compound & method & energy change of the most favourable swap with the second atomic layer [eV] \\
\hline
Cu₃Pt on Re(0001) at 190 °C and −0.2% strain & RPBE & 0.43 \\